Calculated properties

| compound | space group | theory | conduction-band density-of-states effective mass [mₑ] | 300 K effective density of conduction-band states N$_C$ [cm^-3] | energy of the next same-spin conduction band above the lowest conduction band [eV] | hole effective mass m$_h$* [mₑ] | m$_h$* (DOS) [mₑ] | effective DOS N$_v$ (T = 300 K) [cm^-3] |
|---|---|---|---|---|---|---|---|---|
| trigonal Ru$_2$HgO$_6$ | P$\bar{3}$1m | DFT (r2SCAN) | 7.4 | 5e+20 | 0.00 | 1.2 | 1.8 | 6.1e+19 |
| orthorhombic osmium tetrabromide | Pbca | r2SCAN+rVV10 | 9.1 | 6.9e+20 | 0.00 | 6.7 | 6.3 | 3.9e+20 |
| NiP3O9 | Pbcm | r2SCAN+U | 30 | 4.2e+21 | 0.00 | 4.6 | 4.9 | 2.7e+20 |